First-principles data

| formula | space group | method | remark | result | lab value |
|---|---|---|---|---|---|
| HK3OS4W | Pmn21 | r2SCAN+rVV10 | - | hull distance 0.0 meV atom⁻¹; E_coh 4.18 eV atom⁻¹; density ρ 3.06 g/cm3; ΔE_f with SOC -1.309 eV atom⁻¹ | - |
| As2MnO8Sr | C2/m | r2SCAN+U | - | hull distance 32 meV atom⁻¹; density ρ 4.43 g/cm3 | - |
| F6Fr2Tc | Fm-3m | r2SCAN meta-GGA | - | hull distance 6 meV atom⁻¹; density ρ 5.47 g/cm3; ΔE_f with SOC -2.838 eV atom⁻¹ | - |
| BaCr3CsF12 | C2/c | r2SCAN+U | - | hull distance 1 meV atom⁻¹; density ρ 4.13 g/cm3 | - |
| C8H7IO2Ru | P-1 | r2SCAN+rVV10 | - | hull distance 166 meV atom⁻¹; E_coh 5.07 eV atom⁻¹; density ρ 2.58 g/cm3; ΔE_f with SOC -0.231 eV atom⁻¹ | - |
| Sr2Fe2F10·H2O | Cmce | r2SCAN+U | - | hull distance 0.0 meV atom⁻¹; density ρ 3.92 g/cm3 | - |
| CrGaNbO6 | P42nm | r2SCAN+U | - | hull distance 67 meV atom⁻¹; density ρ 5.52 g/cm3 | - |
| MgZnNi4O8 | C2/m | r2SCAN+U | - | hull distance 41 meV atom⁻¹; density ρ 5.32 g/cm3 | - |
| NiFe2I6Br2 | P-3 | r2SCAN+U+rVV10 | - | hull distance 151 meV atom⁻¹; density ρ 4.43 g/cm3; ΔE_f with SOC -0.263 eV atom⁻¹ | - |
| BiF8NaZn2 | Cmmm | r2SCAN meta-GGA | - | hull distance 69 meV atom⁻¹; E_coh 3.72 eV atom⁻¹; density ρ 5.16 g/cm3; ΔE_f with SOC -2.558 eV atom⁻¹ | - |
| Be3F9RbZn | P-6c2 | r2SCAN meta-GGA | - | hull distance 0.0 meV atom⁻¹; E_coh 4.82 eV atom⁻¹; density ρ 3.10 g/cm3 | - |
| Ba4I2NP | P2/m | r2SCAN+rVV10 | - | hull distance 46 meV atom⁻¹; E_coh 3.98 eV atom⁻¹; density ρ 4.94 g/cm3; ΔE_f with SOC -1.459 eV atom⁻¹ | - |
| Br6HgLi2Pd | P1 | r2SCAN+rVV10 | - | hull distance 48 meV atom⁻¹; E_coh 2.66 eV atom⁻¹; density ρ 5.09 g/cm3; ΔE_f with SOC -0.925 eV atom⁻¹ | - |
| AsS4Tl3 | Pnma | r2SCAN+rVV10 | - | hull distance 0.0 meV atom⁻¹; E_coh 3.18 eV atom⁻¹; density ρ 6.23 g/cm3; ΔE_f with SOC -0.318 eV atom⁻¹ | density 6.2 g/cm³ |
| P2PtSr3 | Pnma | r2SCAN+rVV10 | - | hull distance 65 meV atom⁻¹; E_coh 4.33 eV atom⁻¹; density ρ 5.53 g/cm3; ΔE_f with SOC -1.143 eV atom⁻¹ | - |
| K3Ni2O4 | P21/m | r2SCAN+U | - | hull distance 0.0 meV atom⁻¹; density ρ 3.45 g/cm3 | - |
| Cs3O8S2Tl | P-3m1 | r2SCAN meta-GGA | - | hull distance 20 meV atom⁻¹; E_coh 4.20 eV atom⁻¹; density ρ 4.72 g/cm3; ΔE_f with SOC -1.843 eV atom⁻¹ | - |
| F9Sr4 | I4/mmm | r2SCAN meta-GGA | - | hull distance 40 meV atom⁻¹; E_coh 5.04 eV atom⁻¹; density ρ 4.39 g/cm3 | - |
| Br4CaMn | C2/m | r2SCAN+U+rVV10 | - | hull distance 15 meV atom⁻¹; density ρ 3.89 g/cm3 | - |
| Ag6Se8TaV | P-4m2 | r2SCAN+rVV10 | - | hull distance 44 meV atom⁻¹; E_coh 3.75 eV atom⁻¹; density ρ 5.48 g/cm3; ΔE_f with SOC -0.377 eV atom⁻¹ | - |
| MgMnO7P2 | P-1 | r2SCAN+U | - | hull distance 0.0 meV atom⁻¹; density ρ 3.47 g/cm3 | - |
| CrO6PaY | P312 | r2SCAN meta-GGA | - | hull distance 238 meV atom⁻¹; E_coh 6.62 eV atom⁻¹; density ρ 6.71 g/cm3; ΔE_f with SOC -3.184 eV atom⁻¹ | - |
| C2H8N2S2Zn2 | Pbca | r2SCAN+rVV10 | - | hull distance 50 meV atom⁻¹; E_coh 3.74 eV atom⁻¹; density ρ 2.55 g/cm3 | - |
| NaNd2O6Ru | P21/c | r2SCAN meta-GGA | 4f levels left out | hull distance 0.0 meV atom⁻¹; density ρ 6.55 g/cm3; total magnetization excluding 4f moments 0.00 μB per formula unit | - |